Crystal, Symmetry, Theory, Remark, Result
TiCo6Pt5, Cmmm, r2SCAN meta-GGA, doubtful; another spin order may be lower, total magnetic moment 11.61 μB per formula unit
WRe3CoIr3, P-6m2, r2SCAN meta-GGA, -, total spin moment per formula unit 0.00 μB
Sr2Cu2CoO2S2, I4/mmm, optB88-vdW, other calculations of this phase find no net moment, total spin moment 1.85 μB/formula unit
AgS2, Pa-3, r2SCAN+rVV10, -, net moment 0.00 μB/formula unit
WCo8, I4/mmm, DFT (PBEsol), -, total spin moment 8.93 μB per formula unit
MgCr(CO3)2, P2/c, r2SCAN+U+rVV10, -, magnetic moment 0.00 μB per formula unit
NbSBr, F-43m, r2SCAN meta-GGA, -, magnetic moment 0.50 μB/formula unit
NdAgCl4, P-1, r2SCAN+rVV10, 4f moments left out, total magnetization per formula unit 0.00 Bohr magnetons
Ti4V2C5, C2/m, r2SCAN meta-GGA, -, total magnetic moment per formula unit 0.00 μB
Tl2SnB6O12, R-3, r2SCAN meta-GGA, -, net moment 0.00 μB/formula unit
A-gadolinium sesquioxide, -, DFT (PBEsol), other calculations of this phase find no net moment, total magnetization per formula unit 14.0 Bohr magnetons
CdCu2ZnO4, P-42m, PBEsol+SOC, another spin order may be lower, total magnetic moment per formula unit 1.94 μB
Tb2Rh5P2, P4/mmm, r2SCAN meta-GGA, 4f moments left out, total magnetic moment 0.00 μB per formula unit
magnesium hafnate, R-3, r2SCAN meta-GGA, -, total magnetic moment 0.00 μB per formula unit
NiCoAl2, P4/mmm, r2SCAN meta-GGA, -, net moment 1.03 μB/formula unit
VWFe4, F-43m, DFT (PBEsol), another spin order may be lower, magnetic moment 2.66 μB per formula unit